Computed values

Formula & Space group & Case & Functional & Remark & Result \\
\hline
Cu2InGaTe2Se2 & C2 & substitutional cobalt on the copper site, site 2b at 0 0.27 0.5 & r²SCAN+rVV10 with HSE06 band edges & further charges may be stable & ZPL of the conduction-band-to-defect transition (initial charge state +1) 0.53 eV; relaxation energy E_rel (electron capture, initial charge +1) 0.14 eV; mean phonon energy of the q → q − 1 electron-capture transition with q = +1 16 meV; Huang–Rhys factor S (lower bound, electron capture, q = +1) 8.5; classical ΔE_b for nonradiative electron capture at charge +1 0.27 eV; PL peak position for radiative electron capture by the +1 charge state 0.39 eV \\
Hg2(AsO4)F & C2/c & Si on As's site & r²SCAN with HSE06 band edges & further charges may be stable & ZPL of the conduction-band-to-defect transition (initial charge state 0) 1.47 eV; relaxation energy E_rel (electron capture, initial charge 0) 0.90 eV; mean phonon energy of the q → q − 1 electron-capture transition with q = 0 52 meV; Huang–Rhys factor S (lower bound, electron capture, q = 0) 17.3; classical ΔE_b for nonradiative electron capture at charge 0 0.09 eV \\
Au3NbTe4 & P-43m & substitutional molybdenum on the niobium site & r²SCAN+rVV10 with HSE06 band edges & - & ZPL of the conduction-band-to-defect transition (initial charge state +1) 0.85 eV; relaxation energy E_rel (electron capture, initial charge +1) 0.05 eV; PL peak position for radiative electron capture by the +1 charge state 0.79 eV; emission linewidth at 300 K for electron capture by the +1 charge state 0.12 eV \\
columbite-type MgNb2O6 & - & substitutional nitrogen on the oxygen site, site 8d at 0.24 0.38 0.42 & r²SCAN with HSE06 band edges & further charges may be stable & ZPL of the conduction-band-to-defect transition (initial charge state 0) 3.09 eV; relaxation energy E_rel (electron capture, initial charge 0) 1.15 eV; mean phonon energy of the q → q − 1 electron-capture transition with q = 0 60 meV; Huang–Rhys factor S (lower bound, electron capture, q = 0) 19.1; PL peak position for radiative electron capture by the 0 charge state 1.95 eV \\
BiNbO4 & P-1 & niobium vacancy, site 2i at 0.26 0.67 0.18 & r²SCAN with HSE06 band edges & further charges may be stable & ZPL of the conduction-band-to-defect transition (initial charge state -1) 2.33 eV; relaxation energy E_rel (electron capture, initial charge -1) 1.25 eV; mean phonon energy of the q → q − 1 electron-capture transition with q = -1 96 meV; emission linewidth at 300 K for electron capture by the -1 charge state 0.84 eV \\
La3AlO6 & Cmc21 & interstitial La & r²SCAN with HSE06 band edges & - & ZPL (h⁺ capture at q = +2) 4.18 eV; reorganization energy for hole capture by the q = +2 defect 0.88 eV; average phonon energy for hole capture in charge state +2 52 meV; lower-bound Huang-Rhys factor for capture of a hole by the defect with charge +2 16.7; classical barrier for nonradiative hole capture in charge state +2 3.12 eV; peak photon energy emitted if hole capture by the +2 charge state is radiative 3.30 eV \\
TiO2-II & Pbcn & F on O's site & r²SCAN with HSE06 band edges & further charges may be stable & ZPL (h⁺ capture at q = 0) 3.77 eV; reorganization energy for hole capture by the q = 0 defect 0.68 eV; average phonon energy for hole capture in charge state 0 84 meV; lower-bound Huang-Rhys factor for capture of a hole by the defect with charge 0 8.1; classical barrier for nonradiative hole capture in charge state 0 3.49 eV; peak photon energy emitted if hole capture by the 0 charge state is radiative 3.09 eV \\
Ca3Ga2N4 & C2/c & calcium on the gallium site & r²SCAN with HSE06 band edges & further charges may be stable & ZPL of the conduction-band-to-defect transition (initial charge state 0) 2.50 eV; relaxation energy E_rel (electron capture, initial charge 0) 0.66 eV; mean phonon energy of the q → q − 1 electron-capture transition with q = 0 53 meV; Huang–Rhys factor S (lower bound, electron capture, q = 0) 12.5; classical ΔE_b for nonradiative electron capture at charge 0 1.28 eV; PL peak position for radiative electron capture by the 0 charge state 1.84 eV \\
SnS2 & Fd-3m & O on S's site & r²SCAN with HSE06 band edges & - & ZPL of the conduction-band-to-defect transition (initial charge state +1) 1.84 eV; relaxation energy E_rel (electron capture, initial charge +1) 0.50 eV; mean phonon energy of the q → q − 1 electron-capture transition with q = +1 27 meV; Huang–Rhys factor S (lower bound, electron capture, q = +1) 18.7; classical ΔE_b for nonradiative electron capture at charge +1 0.91 eV; PL peak position for radiative electron capture by the +1 charge state 1.35 eV \\
Sr3Ga2P4 & C2/c & gallium on the strontium site, site 8f at 0.12 0.37 0.54 & r²SCAN with HSE06 band edges & further charges may be stable & ZPL of the conduction-band-to-defect transition (initial charge state +1) 1.17 eV; relaxation energy E_rel (electron capture, initial charge +1) 0.65 eV; mean phonon energy of the q → q − 1 electron-capture transition with q = +1 19 meV; Huang–Rhys factor S (lower bound, electron capture, q = +1) 33.7; classical ΔE_b for nonradiative electron capture at charge +1 0.10 eV; PL peak position for radiative electron capture by the +1 charge state 0.52 eV \\
parawollastonite (CaSiO3) & P21/c & silicon self-interstitial & r²SCAN with HSE06 band edges & - & ZPL of the conduction-band-to-defect transition (initial charge state +4) 3.77 eV; relaxation energy E_rel (electron capture, initial charge +4) 1.94 eV; mean phonon energy of the q → q − 1 electron-capture transition with q = +4 37 meV; Huang–Rhys factor S (lower bound, electron capture, q = +4) 53.2; classical ΔE_b for nonradiative electron capture at charge +4 0.43 eV; PL peak position for radiative electron capture by the +4 charge state 1.83 eV \\
K3NaTh2O6 & C2/c & substitutional holmium on the sodium site & r²SCAN with HSE06 band edges & further charges may be stable & ZPL (h⁺ capture at q = +1) 4.35 eV; reorganization energy for hole capture by the q = +1 defect 0.91 eV; average phonon energy for hole capture in charge state +1 53 meV; lower-bound Huang-Rhys factor for capture of a hole by the defect with charge +1 17.3; classical barrier for nonradiative hole capture in charge state +1 3.24 eV; peak photon energy emitted if hole capture by the +1 charge state is radiative 3.44 eV \\